According to MACE-MPA-0 (machine-learned potential), the Mn-Co compound MnCo2 (space group Cmcm) has a unit-cell volume (Z = 4) of 130.3 Å³ and a volume per atom of 10.86 Å³.
According to r²SCAN, zinc hexafluorostannate (ZnSnF6) (space group Fm-3m) has a unit cell volume of 502.7 Å³ and a number of atoms in the cell of 32.
According to PBEsol+D3(BJ), LiAgC2 (lithium silver carbide) (space group P-6m2) has a unit cell volume (4 atoms) of 61.09 Å³.
At the r²SCAN+rVV10 level, K2SnS2 (potassium tin sulfide) (space group P21/m) shows a volume of the unit cell of 345.1 Å³ and a number of atoms in the cell of 10.
At the HSEsol+SOC level, Pb7Ge4Si (space group P3m1) shows a conventional cell volume of 381.1 Å³, a number of formula units Z of 1 and a volume per atom of 31.76 Å³.
At the GGA-PBEsol level, α-zirconium monosilicide (space group Pnma) shows a volume of the unit cell (8 atoms) of 138.5 Å³.
At the PET-OMAD-S (machine-learned potential) level, Ga3AlP2N2 (space group I4/mmm) shows a volume of the conventional unit cell of 208.3 Å³ and a number of formula units Z of 2.
At the HSEsol level, Cd8Hg4Mg3TlS16 (space group P-42m) shows a conventional cell volume of 1576 Å³ and a number of formula units Z of 2.
According to MACE-MPA-0 (machine-learned potential), the Mg-Pt-Ni compound MgPt4Ni4 (space group I4/mmm) has a unit cell volume of 246.7 Å³, a number of formula units Z of 2 and a volume per atom of 13.71 Å³.
At the PET-OMAD-S (machine-learned potential) level, the Li-Cu compound Li5Cu (space group P4/mmm) shows a unit cell volume (Z = 1) of 102.0 Å³ and a volume per atom of 17.00 Å³.
According to GGA-PBEsol, wurtzite GaSb (space group P63mc) has a volume of the unit cell of 114.0 Å³, a number of atoms in the cell of 4 and a volume per atom of 28.51 Å³.
At the Stillinger-Weber (force field) level, CdZnSe2 (cadmium zinc selenide) (space group P3m1) shows a volume of the conventional unit cell of 100.3 Å³, a number of formula units Z of 1 and a volume per atom of 25.09 Å³.